First-principles data

Sr4Ta2O9 [P6_3/m], Ta-on-Sr antisite defect, crystallographic site 2b, atomic coordinates (0, 0, 0) by HSE (remark: further charges may be stable; From another starting structure this defect rearranged the whole cell, so a lower form exists, its energies are upper limits, and its levels may be wrong) → charge-state transition level (+3/+2) referenced to the VBM 4.17 eV, charge-state transition level (+3/+2) under the CBM 1.72 eV, charge-state transition level (+2/+1) referenced to the VBM 4.54 eV, charge-state transition level (+2/+1) under the CBM 1.35 eV, charge-state transition level (+1/-1) referenced to the VBM 4.99 eV, charge-state transition level (+1/-1) under the CBM 0.90 eV
BaZnAsF [P4/nmm], O on As's site by HSE → charge-state transition level (+1/0) referenced to the VBM 0.99 eV, charge-state transition level (+1/0) under the CBM 0.01 eV
bixbyite In2O3 [Ia-3], complex formed by a substitutional Hf impurity at the In site and an O self-interstitial by PBE0 → charge-state transition level (+2/+1) referenced to the VBM 0.67 eV, charge-state transition level (+1/-1) referenced to the VBM 2.45 eV
ordered CuGaSe0.5S1.5 [C2], substitutional Mg impurity at the Cu site by HSE → charge-state transition level (+1/0) referenced to the VBM 1.91 eV, charge-state transition level (+1/0) under the CBM 0.02 eV
ordered Hg0.5Cd0.5S [Pna2_1], S-on-Cd antisite defect by r2SCAN+rVV10 with HSE06 band edges (remark: further charges may be stable) → charge-state transition level (+2/+1) referenced to the VBM 0.36 eV, charge-state transition level (+2/+1) under the CBM 0.97 eV, charge-state transition level (+1/0) referenced to the VBM 0.67 eV, charge-state transition level (+1/0) under the CBM 0.66 eV
wurtzite AlN [P63mc], Y on Al's site next to Zr on Al's site by HSE → charge-state transition level (+1/0) referenced to the VBM 4.35 eV, charge-state transition level (+1/0) under the CBM 1.25 eV, charge-state transition level (0/-1) referenced to the VBM 4.95 eV, charge-state transition level (0/-1) under the CBM 0.65 eV
a-Y40O60, substitutional Yb impurity at the Y site, arithmetic mean over sites by HSE (remark: this method failed its lab check; a learned potential made the glass; the carrier often lies away from the defect) → charge-state transition level (+1/0) referenced to the VBM 0.64 eV, charge-state transition level (+1/0) under the CBM 4.56 eV
AgCd2AlS4 [I-42m], Fe on Al's site by HSE (remark: further charges may be stable) → charge-state transition level (0/-1) referenced to the VBM 1.54 eV, charge-state transition level (0/-1) under the CBM 0.93 eV
Ba(PF6)F [P-1], missing F atom, crystallographic site 2i, (x, y, z) = (0.28, 0.59, 0.59) by DD-RSH-CAM → charge-state transition level (+1/-1) referenced to the VBM 8.50 eV, charge-state transition level (+1/-1) under the CBM 4.30 eV
C12H12CdCl2N2O2 [P-1], missing H atom, crystallographic site 2i, (x, y, z) = (0.08, 0.91, 0.7) by r2SCAN+rVV10 with HSE06 band edges → charge-state transition level (+1/0) referenced to the VBM 2.09 eV, charge-state transition level (+1/0) under the CBM 1.55 eV, charge-state transition level (0/-1) referenced to the VBM 2.71 eV, charge-state transition level (0/-1) under the CBM 0.93 eV
BaSi7P10 [P1], substitutional O impurity at the P site, crystallographic site 1a located at 0.54, 0.17, 0.91 by r2SCAN with HSE06 band edges → charge-state transition level (+1/0) referenced to the VBM 1.35 eV, charge-state transition level (+1/0) under the CBM 0.03 eV
CdI2-type ZrSe2, Zr self-interstitial by r2SCAN+rVV10 with HSE06 band edges (remark: further charges may be stable) → charge-state transition level (+1/0) referenced to the VBM 0.96 eV, charge-state transition level (+1/0) under the CBM 0.01 eV
monoclinic Ga2O3, complex formed by a substitutional Ca impurity at the Ga site and a missing O atom by PBE0 → charge-state transition level (+3/+2) referenced to the VBM 0.68 eV, charge-state transition level (+2/+1) referenced to the VBM 0.75 eV, charge-state transition level (+1/-1) referenced to the VBM 3.40 eV
orthorhombic BeSiN2 [Pna21], interstitial N by HSE → charge-state transition level (0/-1) referenced to the VBM 3.39 eV, charge-state transition level (0/-1) under the CBM 3.11 eV, charge-state transition level (-1/-3) referenced to the VBM 5.47 eV, charge-state transition level (-1/-3) under the CBM 1.03 eV
BiCdS2Br [C2/m], S on Br's site by r2SCAN with HSE06 band edges → charge-state transition level (+3/-1) referenced to the VBM 0.77 eV, charge-state transition level (+3/-1) under the CBM 1.81 eV
ottemannite Sn2S3, substitutional Br impurity at the S site, Wyckoff 4c, x = 0.28, y = 0.25, z = 0.71 by HSE (remark: further charges may be stable) → charge-state transition level (+1/-1) referenced to the VBM 1.00 eV, charge-state transition level (+1/-1) under the CBM 0.33 eV